Computed values

tetragonal La4Ge2Sb (#122)
functional: r²SCAN
convex hull distance ΔE_hull: 8 meV/atom
cohesive energy per atom: 4.81 eV per atom
density of states at the Fermi energy: 0.84 per eV per atom
band value of the electronic specific heat coefficient: 13.93 mJ/(mol K²)
density: 6.35 g/cm³
formation energy E_f calculated with spin–orbit coupling (SOC): -1.090 eV per atom

orthorhombic Au4Cu3Ni (#47)
functional: r²SCAN
convex hull distance ΔE_hull: 36 meV/atom
cohesive energy per atom: 3.76 eV per atom
density of states at the Fermi energy: 0.39 per eV per atom
band value of the electronic specific heat coefficient: 7.44 mJ/(mol K²)
density: 15 g/cm³
formation energy E_f calculated with spin–orbit coupling (SOC): -0.025 eV per atom

cubic SnAuPdMg (#216)
functional: r²SCAN
convex hull distance ΔE_hull: 92 meV/atom
cohesive energy per atom: 3.59 eV per atom
density of states at the Fermi energy: 0.25 per eV per atom
band value of the electronic specific heat coefficient: 2.40 mJ/(mol K²)
density: 10.38 g/cm³
formation energy E_f calculated with spin–orbit coupling (SOC): -0.465 eV per atom

monoclinic Al2Ag5 (#15)
functional: r²SCAN
convex hull distance ΔE_hull: 19 meV/atom
cohesive energy per atom: 3.12 eV per atom
density of states at the Fermi energy: 0.26 per eV per atom
band value of the electronic specific heat coefficient: 4.34 mJ/(mol K²)
density: 8.48 g/cm³